First-principles data

According to r2SCAN+rVV10, Ba₅CaTe₆ (space group C2/m) has a r.m.s. amplitude of vibration of tellurium parallel to the a axis at 298 K of 0.116 Å, a b-axis RMS displacement of Te at 298 K of 0.115 Å and a 298 K rms displacement ⟨u_c²⟩^(1/2) of tellurium atoms of 0.116 Å.
At the DFT-r2SCAN level, H₅MnRb₂ (space group P4/mmm) shows a 298 K rms displacement ⟨u_c²⟩^(1/2) of rubidium atoms of 0.135 Å, a root-mean-square displacement of rubidium perpendicular to the c axis at 298 K of 0.180 Å, a 298 K rms displacement ⟨u_c²⟩^(1/2) of manganese atoms of 0.116 Å, a root-mean-square displacement of manganese perpendicular to the c axis at 298 K of 0.123 Å, a 298 K rms displacement ⟨u_c²⟩^(1/2) of hydrogen atoms of 0.191 Å and a root-mean-square displacement of hydrogen perpendicular to the c axis at 298 K of 0.191 Å.
According to r2SCAN+rVV10, AgP₂S₆V (space group P2/c) has a r.m.s. amplitude of vibration of silver parallel to the a axis at 298 K of 0.240 Å, a b-axis RMS displacement of Ag at 298 K of 0.167 Å, a 298 K rms displacement ⟨u_c²⟩^(1/2) of silver atoms of 0.241 Å, a r.m.s. amplitude of vibration of vanadium parallel to the a axis at 298 K of 0.121 Å, a b-axis RMS displacement of V at 298 K of 0.107 Å and a 298 K rms displacement ⟨u_c²⟩^(1/2) of vanadium atoms of 0.090 Å.
At the DFT-r2SCAN level, CdGa₄P₄S (space group R3m) shows a 298 K rms displacement ⟨u_c²⟩^(1/2) of cadmium atoms of 0.099 Å, a root-mean-square displacement of cadmium perpendicular to the c axis at 298 K of 0.125 Å, a 298 K rms displacement ⟨u_c²⟩^(1/2) of gallium atoms of 0.086 Å, a root-mean-square displacement of gallium perpendicular to the c axis at 298 K of 0.085 Å, a 298 K rms displacement ⟨u_c²⟩^(1/2) of phosphorus atoms of 0.082 Å and a root-mean-square displacement of phosphorus perpendicular to the c axis at 298 K of 0.080 Å.
At the DFT-r2SCAN level, AgCa₂CuF₈ (space group P-1) shows a r.m.s. amplitude of vibration of copper parallel to the a axis at 298 K of 0.113 Å, a b-axis RMS displacement of Cu at 298 K of 0.098 Å, a 298 K rms displacement ⟨u_c²⟩^(1/2) of copper atoms of 0.106 Å, a r.m.s. amplitude of vibration of fluorine parallel to the a axis at 298 K of 0.117 Å, a b-axis RMS displacement of F at 298 K of 0.115 Å and a 298 K rms displacement ⟨u_c²⟩^(1/2) of fluorine atoms of 0.116 Å.
At the r2SCAN+rVV10 level, CuGeO₃ (space group C2/m) shows a r.m.s. amplitude of vibration of oxygen parallel to the a axis at 298 K of 0.098 Å, a b-axis RMS displacement of O at 298 K of 0.071 Å and a 298 K rms displacement ⟨u_c²⟩^(1/2) of oxygen atoms of 0.095 Å.
According to DFT-r2SCAN, F₄La₂Te (space group R-3m) has a 298 K rms displacement ⟨u_c²⟩^(1/2) of lanthanum atoms of 0.081 Å, a root-mean-square displacement of lanthanum perpendicular to the c axis at 298 K of 0.076 Å, a 298 K rms displacement ⟨u_c²⟩^(1/2) of tellurium atoms of 0.078 Å, a root-mean-square displacement of tellurium perpendicular to the c axis at 298 K of 0.094 Å, a 298 K rms displacement ⟨u_c²⟩^(1/2) of fluorine atoms of 0.115 Å and a root-mean-square displacement of fluorine perpendicular to the c axis at 298 K of 0.101 Å.